{"compound": "HfSc", "space_group": "P6̄m2", "method": "r2SCAN", "shear modulus [GPa]": 51, "Young's modulus E [GPa]": 127}
{"compound": "Na₃YC₃O₉", "space_group": "Ama2", "method": "r2SCAN", "shear modulus [GPa]": 33.4, "Young's modulus E [GPa]": 86.7, "Poisson's ratio (μ)": 0.30, "ρ [g/cm^3]": 2.98, "bulk modulus under hydrostatic loading [GPa]": 68.7, "elastic anisotropy index Aᵁ": 0.49}